Simulation summary

r2SCAN run on Li2NiTiO4 (No. 74) finished: largest atomic moment = 1.55 μB, magnetisation = 0.00 T, lead of parallel spins over the best other order = -198 meV per magnetic atom
r2SCAN run on K2MnTe2 (No. 72) finished: largest atomic moment = 4.30 μB, magnetisation = 0.00 T, lead of parallel spins over the best other order = -123 meV per magnetic atom
r2SCAN+rVV10 run on ordered W0.5Mo0.5Cl3 (No. 15) finished: largest atomic moment = 1.57 μB, magnetisation = 0.00 T
r2SCAN run on FeRu4Os (No. 187) finished: largest atomic moment = 2.88 μB, magnetisation = 0.00 T, size of the spin polarisation at Fermi level = 0.0 %, lead of parallel spins over the best other order = -118.9 meV per magnetic atom